When LaNiO2 (P4/mmm) is calculated with AM05+U, the volume of the unit cell (Z = 1) is 50.58 Å³.

When HgAg₂SiO₄ (Pmn2₁, #31) is calculated with MACE-MPA-0 (machine-learned potential), the volume of the unit cell (16 atoms) is 240.9 Å³.

We ran PBEsol on Ga₄InBN₆ (P3m1, #156) and found that its volume of the unit cell (12 atoms) is 133.3 Å³.

When GaRhCu₂ (F4̄3m, #216) is calculated with r2SCAN, the volume of the unit cell is 202.7 Å³ and the number of atoms in the cell is 16.